Simulation summary

| Compound | Space group | Case | Theory | one-dimensional root-mean-square displacement of germanium at 298 K from r2SCAN [Å] |
|---|---|---|---|---|
| Tb$_{11}$CdAuGe$_{11}$O$_{42}$ | P-3m1 | element: Ge | r2SCAN, harmonic | 0.052 |